| Formula | Space group | Case | Method | Volume [Å³ per atom] |
|---|---|---|---|---|
| tetragonal NaMgAsO4 | I-4, No. 82 | - | HSE06 | 15.4 |
| rhombohedral CoAg | R-3m, No. 166 | +1.6% equibiaxial strain in (0001) | EAM (force field) | 14.6 |